Computed values

## CaBiO2Br (space group I4mm)
PBEsol, harmonic results
ratio of the lowest phonon gap's upper edge to its lower (1 if there is no gap) by PBEsol: 1.2
zero-point energy by PBEsol: 43.6 meV per atom
vibrational entropy at 298 K by PBEsol: 153.5 J/(mol K)
harmonic heat capacity at 298 K by PBEsol: 108.5 J/(mol K)